DFT-r2SCAN run on Ga₂PtZr [Cmcm] finished: interband ε2 (0.5 eV) = 18, interband ε2 (0.75 eV) = 17, interband ε2 (1 eV) = 19, interband ε2 (1.25 eV) = 24, interband ε2 (1.5 eV) = 33, interband ε2 (2 eV) = 20
DFT-r2SCAN run on beta-Al2TiO5 [Cmcm] finished: band gap's slope at 300 K (by thermal expansion) = 0.04 meV/K, band gap's zero point shift (by thermal expansion) = -1 meV, band gap's shift at 300 K (by thermal expansion) = 8 meV
r2SCAN+rVV10 run on Sb₃As₂ [R-3m] finished: states at the Fermi level per eV per atom of its element (Sb 5s) = 0.057, states at the Fermi level per eV per atom of its element (Sb 5p) = 0.38, states at the Fermi level per eV per atom of its element (As 4s) = 0.052, states at the Fermi level per eV per atom of its element (As 4p) = 0.38
DFT-r2SCAN run on Zr₂B [C2/m] finished: elastic constant (C46) = -6.1 GPa
r2SCAN+rVV10 shifted to the HSE06 gap run on BiAu₂Rb₄P [Amm2] finished: refractive index at long wavelengths = 2.65, electronic permittivity = 7.01, refractive index at 589 nm = 3.49, birefringence at long wavelengths = 0.507, birefringence at 589 nm = 0.606, onset of direct absorption at 1 per μm = 2.07 eV
DFT-r2SCAN run on SrRh2IrGa4 [R-3m] finished: elastic constant (C11) = 220 GPa, elastic constant (C12) = 88.6 GPa, elastic constant (C13) = 50.0 GPa, elastic constant (C33) = 128 GPa, elastic constant (C44) = 51.5 GPa, elastic constant (C14) = -20.8 GPa
full matrix elements in PBEsol, on HSE06's bands run on Al₂Mg₂Se₅ [P-3m1] finished: hole mobility from full matrix elements = 23 cm²/(V s)
r2SCAN shifted to the HSE06 gap run on MgCu₃Ba₂F₁₄ [P-1] finished: calculated onset above band gap = 0.00 eV, onset of direct absorption at 10 per μm = 1.95 eV
DFT-r2SCAN run on TaMoAsSb [Imm2] finished: calculated band gap = 0.00 eV
r2SCAN+U run on (011)-oriented inverse spinel magnesium ferrite surface [Imma], outermost layer a half layer of Mg, subsurface Fe finished: moment within spheres of topmost atoms (Fe) = 3.58 μB
MS0 run on HfSc₂MgO₆ [R3] (remark: doubtful) finished: hole mass (harmonic mean over directions) = 2.798 m_e
DFT-r2SCAN run on (11-1)-oriented CuNi₆Zr₂ surface [C2/m], treated as non-magnetic finished: surface energy = 2.29 J/m2
DFT-r2SCAN run on In₂Ti₆H [Fm-3m] finished: mean Bader basin volume (Ti) = 14.2 Å³, mean Bader basin volume (In) = 26.9 Å³, mean Bader basin volume (H) = 6.0 Å³
r2SCAN+U+rVV10 run on WTl₂CsCl₈ [P2/m] finished: sizes of spin moments (with spin-orbit coupling, W) = 0.67 μB
DFT-r2SCAN run on Sr4Zr4O11 [Pm] finished: mean Bader charge (Sr) = 1.57 e, mean Bader charge (Zr) = 2.34 e, mean Bader charge (O) = -1.42 e
DFT-HSE06 run on 2H-NbLiSe₂ finished: calculated least direct gap = 1.70 eV
PET-OMat-S (machine-learned potential) run on Cd₃MgSSe₃ [R3m], (0001) biaxial strain, ε∥ = +2%, ε⊥ = 0 finished: energy relative to the unstrained cell = 7.313 meV/atom, mean in-plane stress, positive in tension = 1.986 GPa
DFT-r2SCAN run on InSrNaF₆ [P312], under 5 GPa finished: volume = 14.6 Å³/atom
DFT-r2SCAN run on Al₃Fe₄Ti₂ [P-3m1] finished: log moment slope with log volume = 4.24, hydrostatic bulk modulus = 158 GPa
r2SCAN+U run on WSr₂Na₃O₆ [C2/m] finished: mean field temperature = 7.2 K, Curie Weiss temperature = -7.7 K, magnon bandwidth = 3.9 meV, fastest magnon speed = 3.9 km/s, slowest magnon speed = 0.28 km/s
r2SCAN+rVV10 with HSE06 band edges run on Pm-3m YAg(110) on P-3m1 Ge2Sb2Te5(0001) (remark: this method failed a lab check: a barrier's change between two metals on one substrate) finished: electron barrier = -0.211 eV, hole barrier = 0.544 eV
DFT-r2SCAN run on AuLa₄LiO₈ [Cmmm] finished: hole Frohlich coupling = 6.69, mean longitudinal polar phonon = 57 meV
r2SCAN+rVV10 run on a-Ge₂₁P₆Se₆₅S₈ (at.%) (remark: a learned potential made the glass; this method failed its lab check; its conductivities tend to be low) finished: Allen-Feldman thermal conductivity at 300 K = 0.134 W/(m K), thermal diffusivity at 300 K = 0.104 mm²/s
isotropic Eliashberg theory in PBEsol run on ZrCa₂N₂ [P-3m1] finished: superconducting temperature by isotropic Eliashberg theory = 0.0 K
r2SCAN+rVV10 run on antimony telluride (0001)/hexagonal cadmium selenide (0001)A interface finished: work of separation = 0.36 J/m², shortest distance across = 3.19 Å, interface dipole = -0.47 eV
DFT-r2SCAN run on SbTe5 [P2/m] finished: density of states within about 0.4 eV of the Fermi level = 0.413 states/eV per atom
G₀W₀@r2SCAN run on silver(III) fluoride [C2/c], start: r²SCAN finished: least direct gap by G0W0 from r2SCAN = 1.43 eV, excess of the least direct gap over the band gap by G0W0 from r2SCAN = 0.02 eV
DFT-r2SCAN run on LaIrPdGe2 [P4/nmm] finished: plasma frequency = 4.17 eV, rms Fermi velocity = 5.84 ×10⁵ m/s, resistivity times mean free path = 17.2 ×10⁻¹⁶ Ω m², lowest plasma frequency = 2.58 eV, highest plasma frequency = 4.77 eV, resistivity times mean free path along best axis = 13.0 ×10⁻¹⁶ Ω m²
DFT-HSE06 run on NbMo3Cu2Al6 [P3m1] finished: density of states within about 0.4 eV of the Fermi level = 0.305 states/eV per atom
r2SCAN + spin-orbit coupling run on C21H15FO2 [P21] finished: valence spin splitting = 1 meV, conduction spin splitting = 0.00 meV
DFT-r2SCAN run on Al₆Mn₅WSi₆ [P4mm] finished: net magnetic moment = 0.00 μB/atom
DFT-r2SCAN run on (001)-oriented MgSe₂ surface [Pnnm], outermost layer MgSe₂, subsurface MgSe₂ finished: outer atoms move out from slab middle (Mg) = -0.38 Å, outer atoms move out from slab middle (Se) = 0.12 Å